MoPt5Zn4 (P4/mmm)
functional: r2SCAN meta-GGA
reflectance at 450 nm: 53 %
reflectance at 550 nm: 62 %
reflectance at 633 nm: 67 %
reflectance at 650 nm: 67 %

Na2Ba3Pd (Cmmm)
functional: r2SCAN meta-GGA
reflectance at 450 nm: 39 %
reflectance at 550 nm: 62 %
reflectance at 633 nm: 65 %
reflectance at 650 nm: 66 %

La4AsNSe2 (P2/m)
functional: r2SCAN+rVV10
reflectance at 450 nm: 25 %
reflectance at 550 nm: 21 %
reflectance at 633 nm: 13 %
reflectance at 650 nm: 11 %

Ti4CuZnC2 (P-6m2)
functional: r2SCAN meta-GGA
reflectance at 450 nm: 44 %
reflectance at 550 nm: 40 %
reflectance at 633 nm: 39 %
reflectance at 650 nm: 41 %

monoclinic Al₃AgMg (P2₁/m, monoclinic)
functional: r2SCAN meta-GGA
reflectance at 450 nm: 78 %
reflectance at 550 nm: 77 %
reflectance at 633 nm: 77 %
reflectance at 650 nm: 77 %

orthorhombic Al₄CuIrCa₂ (Amm2, orthorhombic)
functional: r2SCAN meta-GGA
reflectance at 450 nm: 47 %
reflectance at 550 nm: 48 %
reflectance at 633 nm: 55 %
reflectance at 650 nm: 56 %

monoclinic TaTi₂ScN₄ (P2/m, monoclinic)
functional: r2SCAN meta-GGA
reflectance at 450 nm: 41 %
reflectance at 550 nm: 77 %
reflectance at 633 nm: 85 %
reflectance at 650 nm: 87 %

orthorhombic Pd₃NiSb₂ (Cmc2₁, orthorhombic)
functional: r2SCAN meta-GGA
reflectance at 450 nm: 54 %
reflectance at 550 nm: 57 %
reflectance at 633 nm: 60 %
reflectance at 650 nm: 60 %

orthorhombic GaIrMg₃ (Pmmn, orthorhombic)
functional: r2SCAN meta-GGA
reflectance at 450 nm: 57 %
reflectance at 550 nm: 58 %
reflectance at 633 nm: 53 %
reflectance at 650 nm: 53 %

orthorhombic Al₂Pt₈Zr (Immm, orthorhombic)
functional: r2SCAN meta-GGA
reflectance at 450 nm: 55 %
reflectance at 550 nm: 57 %
reflectance at 633 nm: 59 %
reflectance at 650 nm: 59 %

orthorhombic Ir₅NiNb₂ (Amm2, orthorhombic)
functional: r2SCAN meta-GGA
reflectance at 450 nm: 61 %
reflectance at 550 nm: 57 %
reflectance at 633 nm: 56 %
reflectance at 650 nm: 56 %

monoclinic Zn₂PtBa₂ (C2/m, monoclinic)
functional: r2SCAN meta-GGA
reflectance at 450 nm: 39 %
reflectance at 550 nm: 51 %
reflectance at 633 nm: 58 %
reflectance at 650 nm: 58 %